Calculated properties

MgVO3 in #63 was studied in r²SCAN+U (remark: the magnetic order is undecided), where its total magnetic moment equals 0.00 μB per formula unit.
Within mBJ, Ba2LaRuO6 in #12 (remark: other calculations of this phase find no net moment) is found to have a net moment per formula unit of 3.0 μB.
Ba2CuSn3 in #69 was studied in DFT (r2SCAN), where its net moment equals 0.00 μB/formula unit.
Within DFT (r2SCAN), L12 Pd3Sn is found to have a total magnetic moment of 0.00 μB/formula unit.
Within DFT (PBEsol), GdCoSi3 in #42 (remark: another spin order may be lower) is found to have a total spin moment of 6.9 μB per formula unit.
FeAlGe2 in P42/mnm was studied in DFT (r2SCAN), where its net moment equals 1.85 μB/formula unit.
CaNi7O12 in Im-3 was studied in DFT (r2SCAN), where its net magnetic moment equals 6.0 μB/formula unit.
NiCu2Al3 in #160 was studied in DFT (r2SCAN), where its total magnetization per formula unit equals 0.00 μ_B.
Within DFT (PBEsol), LaY in #166 is found to have a magnetic moment of 0.00 μB/formula unit.
Within DFT (r2SCAN), Co2CrGe in #123 is found to have a net moment per formula unit of 4.01 μB.
LaCe2Cu2Al7 in R-3m was studied in DFT (r2SCAN), where its total spin moment equals 0.00 μB/formula unit.
Ca3MgHfSi3O12 in #206 was studied in DFT (r2SCAN), where its net magnetic moment equals 0.00 μB/formula unit.
Lu2Mg3O6 in R3m was studied in DFT (r2SCAN), where its magnetic moment equals 0.00 μB/formula unit.
Within DFT (r2SCAN), scheelite-type LuAsO4 is found to have a magnetic moment per formula unit of 0.00 μB.
Within DFT (r2SCAN), MgSc2AlZr2N6 in #12 is found to have a net moment per formula unit of 0.00 μB.
BaCaNb4O8 in #28 was studied in DFT (r2SCAN), where its total magnetic moment per formula unit equals 0.00 μB.